YAlGeO5 [Pbam] by G0W0 with the Bethe-Salpeter equation (from r²SCAN) => calculated G0W0+BSE optical gap 6.59 eV, lowest direct exciton energy (G0W0+BSE) 6.63 eV, calculated excitonic binding energy entering the optical bandgap 0.40 eV
Y4Ge7 [C2221] by r2SCAN => average volume per atom 21.4 Å3/atom
MgZr2O5 [Cmcm] by r2SCAN => average volume per atom 13.5 Å3/atom
HfIrGa [P-62m] by r2SCAN => enthalpy of formation -0.92 eV/atom
Na2IrO3 [C2/m] by r2SCAN => second-order elastic constant C44 49.9 GPa, second-order elastic constant C55 50.0 GPa, second-order elastic constant C66 60.0 GPa, second-order elastic constant C15 -12.0 GPa, second-order elastic constant C25 15.9 GPa, second-order elastic constant C35 1.9 GPa
polar orthorhombic hafnium oxide [Pca21], interstitial Ar diffusion, neutral by r2SCAN => migration barrier height along [1 0 0] 1.58 eV, upper bound on the migration barrier in the (0 1 0) plane 2.32 eV, three-dimensional diffusion barrier (upper limit) 3.01 eV
Ag3NSeO3 [R3c], (0001) facet, terminated by half a plane of Ag over Se, from the bulk band edges by HSE06 => surface EA 4.35 eV
C12H14CdCl4N2 [P21/c] by r²SCAN+rVV10 => E_above_hull 135 meV atom⁻¹, cohesive energy 4.60 eV/atom, D_calc 1.93 g/cm3
EuAg2Zn3 [P6/mmm] by r2SCAN => net magnetic moment μ 1.21 Bohr magnetons per atom
Rb4CdU3O12 [Im-3m] by r²SCAN + spin-orbit coupling => spin-splitting energy ΔE (VB) 0.00 meV, valence-band linear Rashba/Dresselhaus spin-splitting coefficient 0.00 eV Å, SOC-induced conduction-band spin splitting 0.00 meV, spin-splitting coefficient α for conduction electrons 0.00 eV Å
CoNi9Sb2 [P4/mmm] by r2SCAN => cobalt site moment 2.11 μB
Sr2IrO5 [Pna21] by r²SCAN+rVV10 => enthalpy of formation -2.13 eV/atom
NbVFe4 [F-43m] by r2SCAN => orbital-resolved DOS at E_F for Nb 4d (eV⁻¹ per Nb atom) 0.97, orbital-resolved DOS at E_F for V 3d (eV⁻¹ per V atom) 1.32, orbital-resolved DOS at E_F for Fe 3d (eV⁻¹ per Fe atom) 0.69
W2MoMn3B4 [Amm2] by r2SCAN => product of resistivity and electron mean free path along the least favourable axis 30.1 ×10⁻¹⁶ Ω m²
Cr (110)/1L SnSe contact by r²SCAN+rVV10 with HSE06 band edges (remark: the sheet didn't stay whole; this method failed a lab check: a barrier's change between two contacts, against spectra) => n-type barrier height 0.977 eV, p-type barrier height 0.569 eV
LaNb2N3 [Immm], (011) facet, terminated by half a plane of La over N by r2SCAN => work function 1.83 eV